ordered Zn₀.₂₅Cd₀.₇₅Se in No. 215; r²SCAN; unit cell volume: 217.0 Å³; number of atoms in the cell: 8; volume per atom: 27.12 Å³
MnAu4 in I4/m; r²SCAN; unit cell volume: 170.4 Å³; number of formula units Z: 2
SnSrTi₂O₆ in No. 38; r²SCAN; unit cell volume: 247.1 Å³; number of atoms in the cell: 20
LuScNb₂O₈ in No. 119; HSE; volume of the conventional unit cell (Z = 2): 324.2 Å³
Zr₃Si₃N₈ in No. 174; LDA; unit-cell volume (Z = 1): 185.7 Å³
cubic Mg₂Sn; AM05; volume of the conventional unit cell: 310.7 Å³; number of formula units Z: 4
Pb3Te2Br2 in P-1; GGA-PBEsol; unit cell volume (7 atoms): 254.0 Å³
Hg2SSe in P3m1; GGA-PBE; unit-cell volume: 344.6 Å³; number of formula units Z: 3; volume per atom: 28.72 Å³